First-principles data

rhombohedral BaNi2(PO4)2 in R-3 | r²SCAN+U | linear pressure coefficient of Eg 12.4 meV/GPa | theoretical slope of Eg versus the natural logarithm of volume -0.88 eV | theoretical derivative of the smallest direct gap with respect to ln V -0.88 eV | d(log moment)/d(log volume) 0.02 | bulk modulus under hydrostatic loading 70.6 GPa
CuGaSeS in Cc | DFT (r2SCAN) | linear pressure coefficient of Eg 63.3 meV/GPa | theoretical slope of Eg versus the natural logarithm of volume -4.89 eV | theoretical derivative of the smallest direct gap with respect to ln V -4.89 eV | bulk modulus under hydrostatic loading 77.2 GPa
orthorhombic Rb2AgNbSe4 in Fddd | r²SCAN+rVV10 | linear pressure coefficient of Eg -13.6 meV/GPa | theoretical slope of Eg versus the natural logarithm of volume 0.25 eV | theoretical derivative of the smallest direct gap with respect to ln V 0.27 eV | bulk modulus under hydrostatic loading 18.3 GPa
monoclinic Cs2PaF7 in C2/c | DFT (r2SCAN) | linear pressure coefficient of Eg -27.3 meV/GPa | theoretical slope of Eg versus the natural logarithm of volume 0.95 eV | theoretical derivative of the smallest direct gap with respect to ln V 0.95 eV | bulk modulus under hydrostatic loading 34.9 GPa
monoclinic Ba3Al2Se6 in C2/c | r²SCAN+rVV10 | linear pressure coefficient of Eg -79.8 meV/GPa | theoretical slope of Eg versus the natural logarithm of volume 2.66 eV | theoretical derivative of the smallest direct gap with respect to ln V 2.54 eV | bulk modulus under hydrostatic loading 33.4 GPa
tetragonal CaAuF4 in I4/mcm | DFT (r2SCAN) | linear pressure coefficient of Eg 2.5 meV/GPa | theoretical slope of Eg versus the natural logarithm of volume -0.20 eV | theoretical derivative of the smallest direct gap with respect to ln V -0.26 eV | d(log moment)/d(log volume) 0.06 | bulk modulus under hydrostatic loading 80.8 GPa
Ca3Al2P4 in C2/c | DFT (r2SCAN) | linear pressure coefficient of Eg -39.0 meV/GPa | theoretical slope of Eg versus the natural logarithm of volume 2.39 eV | theoretical derivative of the smallest direct gap with respect to ln V 2.39 eV | bulk modulus under hydrostatic loading 61.3 GPa
cubic antiperovskite Sr3SbN | r²SCAN+rVV10 | linear pressure coefficient of Eg -40.3 meV/GPa | theoretical slope of Eg versus the natural logarithm of volume 2.09 eV | theoretical derivative of the smallest direct gap with respect to ln V 2.09 eV | bulk modulus under hydrostatic loading 51.9 GPa
tetragonal K2CoWO2(PO4)2 in P41212 | r²SCAN+U | linear pressure coefficient of Eg -20.9 meV/GPa | theoretical slope of Eg versus the natural logarithm of volume 1.62 eV | theoretical derivative of the smallest direct gap with respect to ln V 1.79 eV | d(log moment)/d(log volume) 0.00 | bulk modulus under hydrostatic loading 77.3 GPa
Ba4PdP2 in I-42d | r²SCAN+rVV10 | linear pressure coefficient of Eg -47.1 meV/GPa | theoretical slope of Eg versus the natural logarithm of volume 1.60 eV | theoretical derivative of the smallest direct gap with respect to ln V 1.62 eV | bulk modulus under hydrostatic loading 34.0 GPa